According to r2SCAN+U+rVV10, Br2 Hg1 V1 (P2/c) has a sizes of spin moments (with spin-orbit coupling, V) of 2.55 μB.
At the DFT (r2SCAN) level, Ca4 Ce1 N8 Np3 (R3̄m) shows a states at Fermi level with spin-orbit coupling of 0.04 per eV per atom.
At the r2SCAN+SOC level, a neutral aluminum vacancy defect in Al3 Au1 Ca3 Ge2 (P31m) (simulation box of 27 atoms) shows a density of states within about 0.4 eV of the Fermi level of 0.253 states/eV per atom.
At the DFT (r2SCAN) level, As1 Cu2 Mg2 Sb1 (Pm) shows a theoretical band gap of 0.00 eV.
At the DFT (r2SCAN) level, the (10-11) surface of Y4Rh9Ge5 (R-3m) (ending in Rh over Y) shows a work function of 3.82 eV.
According to r2SCAN with HSE06 band edges, the ErAu₂–AlP (001) interface (remark: this method failed its lab check; 4f levels left out) has an electron barrier of 0.23 eV and a hole barrier of 2.03 eV.
According to DFT (r2SCAN), Mo3 V2 W2 (C2/m) has a states at Fermi level with spin-orbit coupling of 0.49 per eV per atom.
According to DD-RSH-CAM, an oxygen atom occupying a nitrogen lattice site in B1 N1 (F4̄3m) (remark: further charges may be stable) has a transition level above valence band (+1/0) of 5.97 eV, a transition level below conduction band (+1/0) of 0.59 eV, a transition level above valence band (0/-1) of 6.40 eV and a transition level below conduction band (0/-1) of 0.16 eV. As measured, B1 N1 (h-B1 N1, P63/mmc) has a defect level below the conduction band of 0.6 eV (for O, donor, O on N site). As measured, B1 N1 (hexagonal, P63/mmc) has a defect level below the conduction band of 0.56 eV (for O, donor, O on N site, temperature-dependent resistivity).